r2SCAN+rVV10 predicts that Y$_6$Ge$_2$Te$_3$S [C2/m, No. 12] has a bare intraband plasma frequency ħω_p of 3.49 eV, a minimum Drude plasma frequency over polarization directions of 2.72 eV, an energy of the lowest plasmon mode of 1.04 eV, a width of the transparency window above the plasmon of 0.00 eV, a solar absorptivity of the opaque material of 62 % and a light transmittance τ$_v$ of a 10 nm layer of 45 %.
DFT (r2SCAN) gives AlGa$_9$Zn$_2$ [P4/mmm, No. 123] a bare intraband plasma frequency ħω_p of 11.50 eV, a minimum Drude plasma frequency over polarization directions of 11.06 eV, an energy of the lowest plasmon mode of 13.71 eV, a −ε′/ε″ (633 nm) of 2.5, a solar absorptivity of the opaque material of 7 % and a light transmittance τ$_v$ of a 10 nm layer of 10 %.
DFT (r2SCAN) gives GaIr$_2$ [C2/m, No. 12] a bare intraband plasma frequency ħω_p of 4.93 eV, a minimum Drude plasma frequency over polarization directions of 3.80 eV, a −ε′/ε″ (633 nm) of 0.04, a solar absorptivity of the opaque material of 38 %, a light transmittance τ$_v$ of a 10 nm layer of 17 % and a width of the hyperbolic region of 0.00 eV.
DFT (r2SCAN) predicts that Re$_{13}$Ce$_8$B$_{12}$ [R$\bar{3}$m, No. 166] has a bare intraband plasma frequency ħω_p of 1.54 eV, an energy of the lowest plasmon mode of 16.89 eV, a solar absorptivity of the opaque material of 42 %, a light transmittance τ$_v$ of a 10 nm layer of 18 %, a width of the hyperbolic region of 0.00 eV and an interband ε$_2$ averaged over 800–2500 nm of 44.
DFT (r2SCAN) gives Co2PtTe4 [Fd-3m] a bare intraband plasma frequency ħω_p of 2.83 eV, an energy of the lowest plasmon mode of 4.64 eV, a width of the transparency window above the plasmon of 0.00 eV, a solar absorptivity of the opaque material of 48 %, a light transmittance τ$_v$ of a 10 nm layer of 25 % and an interband ε$_2$ averaged over 800–2500 nm of 26.
DFT (r2SCAN) gives Ni$_2$TiSc$_2$ [P4/mbm, No. 127] a bare intraband plasma frequency ħω_p of 2.97 eV, an energy of the lowest plasmon mode of 13.27 eV, a −ε′/ε″ (633 nm) of 0.00, a solar absorptivity of the opaque material of 42 %, a light transmittance τ$_v$ of a 10 nm layer of 22 % and a width of the hyperbolic region of 0.00 eV.
DFT (r2SCAN) predicts that Pd$_6$SbTe$_2$ [I4mm, No. 107] has a bare intraband plasma frequency ħω_p of 4.05 eV, a minimum Drude plasma frequency over polarization directions of 1.58 eV, an energy of the lowest plasmon mode of 14.49 eV, a −ε′/ε″ (633 nm) of 0.49, a solar absorptivity of the opaque material of 38 % and a light transmittance τ$_v$ of a 10 nm layer of 33 %.
DFT (r2SCAN) predicts that VTa$_2$Si$_6$ [C222, No. 21] has a bare intraband plasma frequency ħω_p of 3.25 eV, a minimum Drude plasma frequency over polarization directions of 2.92 eV, an energy of the lowest plasmon mode of 20.96 eV, a solar absorptivity of the opaque material of 50 %, a light transmittance τ$_v$ of a 10 nm layer of 17 % and a width of the hyperbolic region of 0.00 eV.
DFT (r2SCAN) predicts that NdCr₂Si₂ [I4/mmm] has a bare intraband plasma frequency ħω_p of 3.04 eV, a minimum Drude plasma frequency over polarization directions of 2.62 eV, an energy of the lowest plasmon mode of 16.24 eV, a solar absorptivity of the opaque material of 52 %, a light transmittance τ$_v$ of a 10 nm layer of 22 % and a width of the hyperbolic region of 0.00 eV.
DFT (r2SCAN) gives GaTiNi$_2$ [P6$_3$/mmc, No. 194] a bare intraband plasma frequency ħω_p of 4.07 eV, a minimum Drude plasma frequency over polarization directions of 3.19 eV, an energy of the lowest plasmon mode of 15.12 eV, a solar absorptivity of the opaque material of 46 %, a light transmittance τ$_v$ of a 10 nm layer of 16 % and a width of the hyperbolic region of 0.00 eV.
DFT (r2SCAN) predicts that Zn$_7$IrCa$_2$ [P$\bar{4}$m2, No. 115] has a bare intraband plasma frequency ħω_p of 5.21 eV, a minimum Drude plasma frequency over polarization directions of 2.41 eV, an energy of the lowest plasmon mode of 12.84 eV, a −ε′/ε″ (633 nm) of 1.1, a solar absorptivity of the opaque material of 25 % and a light transmittance τ$_v$ of a 10 nm layer of 33 %.
r2SCAN+rVV10 predicts that ZrGdSb [I4/mmm, No. 139] has a bare intraband plasma frequency ħω_p of 3.44 eV, a minimum Drude plasma frequency over polarization directions of 2.17 eV, an energy of the lowest plasmon mode of 15.98 eV, a solar absorptivity of the opaque material of 50 %, a light transmittance τ$_v$ of a 10 nm layer of 35 % and a width of the hyperbolic region of 0.00 eV.